DFT results

Calculations on CrCo3 (Pm-3m) with GGA-PBEsol (remark: doubtful) yield an electronic DOS in a window of about ±0.2 eV centered on the Fermi energy of 1.191 states/eV per atom, an average Fermi velocity of 2.458 10⁵ m/s, a degree of spin polarisation around EF of -35.14 % and a largest single-site spin moment (m_max) of 1.250 Bohr magnetons.

Calculations on SrMoPO2 (P4/mmm) (at 12 GPa) with optB86b-vdW+U yield an electronic DOS in a window of about ±0.2 eV centered on the Fermi energy of 0.292 states/eV per atom.

Calculations on orthorhombic Pt₃Ir₃Rh₂ (C222) with r²SCAN+SOC yield an electronic DOS in a window of about ±0.2 eV centered on the Fermi energy of 1.197 states/eV per atom.

With AM05, we obtain for orthorhombic Ru₇Ni₂ (Immm) an electronic DOS in a window of about ±0.2 eV centered on the Fermi energy of 1.188 states/eV per atom.

With r²SCAN+rVV10, we obtain for AgNiZn2 (P4/mmm) an electronic DOS in a window of about ±0.2 eV centered on the Fermi energy of 0.420 states/eV per atom and an average Fermi velocity of 6.807 10⁵ m/s.

Calculations on hexagonal Ag₂SbTe (P6̄m2) with r²SCAN yield an electronic DOS in a window of about ±0.2 eV centered on the Fermi energy of 0.495 states/eV per atom, a direction-averaged Drude plasma frequency of 6.422 eV, a Drude plasma frequency for light polarized in the basal plane of 6.085 eV, a c-axis Drude plasma frequency of 7.048 eV, an orientation-averaged ρλ product of 11.34 10⁻¹⁶ Ω m² and a ρ0λ within the basal plane of 12.42 10⁻¹⁶ Ω m².

Calculations on the (100) surface of MoPd3 (I4/mmm) (3.8 Å film) with rev-vdW-DF2 yield an electronic DOS in a window of about ±0.2 eV centered on the Fermi energy of 1.261 states/eV per atom.

With r²SCAN, we obtain for a hexagonal NiCaSi₂(112̄0) slab (P6₃/mmc) (film thickness 7.7 Å) an electronic DOS in a window of about ±0.2 eV centered on the Fermi energy of 0.390 states/eV per atom.

Calculations on orthorhombic ZnIrPt₂ (Cmmm) with r²SCAN yield an electronic DOS in a window of about ±0.2 eV centered on the Fermi energy of 0.659 states/eV per atom, an average Fermi velocity of 5.782 10⁵ m/s, a direction-averaged Drude plasma frequency of 7.367 eV and an orientation-averaged ρλ product of 6.516 10⁻¹⁶ Ω m².

Calculations on HfZrVN2 (R3m) with MS0 yield an electronic DOS in a window of about ±0.2 eV centered on the Fermi energy of 0.450 states/eV per atom.

With GGA-PBEsol, we obtain for LaYAg3Zn (Cm) (-2% biaxial strain in the (100) plane) an electronic DOS in a window of about ±0.2 eV centered on the Fermi energy of 0.622 states/eV per atom, an E_strain of 4.962 meV/atom and a mean in-plane normal stress in the tension-positive convention of -1.838 GPa.

Calculations on L12 Ni₃Ge (under uniaxial strain of +1.6% in the [111] direction, other dimensions fixed) with WC yield an electronic DOS in a window of about ±0.2 eV centered on the Fermi energy of 0.606 states/eV per atom and an average Fermi velocity of 1.425 10⁵ m/s.